Computed values

r²SCAN run on LiZr2Cd5 (space group I4/mmm) finished: energy above hull (E_hull) = 0.0 meV/atom, E_coh = 2.47 eV/atom, DOS at EF = 0.52 per eV per atom, γ_band = 9.68 mJ/(mol K²), ρ = 7.64 g/cc
r²SCAN run on ScZrPd3 (space group C2/m) finished: energy above hull (E_hull) = 76 meV/atom, E_coh = 5.17 eV/atom, DOS at EF = 0.49 per eV per atom, γ_band = 5.80 mJ/(mol K²), ρ = 8.72 g/cc
r²SCAN run on FeCo2Ni3 (space group P21/m) finished: energy above hull (E_hull) = 84 meV/atom, E_coh = 4.69 eV/atom, DOS at EF = 0.88 per eV per atom, γ_band = 12.42 mJ/(mol K²), ρ = 8.95 g/cc
r²SCAN run on VFe6Al5 (space group P2/m) finished: energy above hull (E_hull) = 70 meV/atom, E_coh = 4.40 eV/atom, DOS at EF = 0.45 per eV per atom, γ_band = 12.7 mJ/(mol K²), ρ = 5.93 g/cc